Calculated properties

At the HSE06 level, Sr3Ca2YAlSn5O18 (P21) shows a magnetic moment of 0.00 μB per formula unit.
At the PBE level, MgCuCr4Se8 (F-43m) shows a magnetic moment of 11.05 μB per formula unit.
According to r2SCAN, Zr5GaBi (P21/m) (remark: the magnetic order is undecided) has a magnetic moment of 0.20 μB per formula unit.
According to PBE, Lu5Cr19C6 (Cmmm) (remark: another spin order may be lower) has a magnetic moment of 1.41 μB per formula unit.
According to BEEF-vdW, Mn2Ni2Co (Cm) (remark: another spin order may be lower) has a magnetic moment of 2.84 μB per formula unit.
At the r2SCAN level, NaCaTa2O6 (R32) shows a magnetic moment of 0.00 μB per formula unit.
At the r2SCAN+rVV10 level, Au2GeMoO6 (P-1) shows a magnetic moment of 0.00 μB per formula unit.
According to PBEsol, Li3CaHg2 (P6/mmm) has a magnetic moment of 0.00 μB per formula unit.
According to r2SCAN, Ta4FeB (P4/mcc) has a magnetic moment of 0.00 μB per formula unit.
At the r2SCAN level, RhIr3 (Pm-3m) shows a magnetic moment of 0.00 μB per formula unit.
According to PBE+U, Rb2CuNi3F12 (R-3m) has a magnetic moment of 3.01 μB per formula unit.
At the r2SCAN+U level, Sr2MnO2(BO3) (Ima2) shows a magnetic moment of 0.00 μB per formula unit.
At the r2SCAN level, AgPd2(PO4)2 (Fddd) shows a magnetic moment of 1.00 μB per formula unit.
At the SCAN level, GdCo2GeSi (I4mm) (remark: another spin order may be lower) shows a magnetic moment of 7.17 μB per formula unit.
At the r2SCAN level, macedonite (lead titanate) shows a magnetic moment of 0.00 μB per formula unit.
At the r2SCAN+U level, Co3V2O8 (Cmce) shows a magnetic moment of 9.00 μB per formula unit.
At the r2SCAN level, Li2Zn2W3O12 (P1) shows a magnetic moment of 0.00 μB per formula unit.
At the r2SCAN+rVV10 level, mercuric chromate (Cmcm) shows a magnetic moment of 0.00 μB per formula unit.
According to r2SCAN+rVV10, MgNi4As3 (Imm2) has a magnetic moment of 0.00 μB per formula unit.
According to r2SCAN, LuAl3O6 (Cmcm) has a magnetic moment of 0.00 μB per formula unit.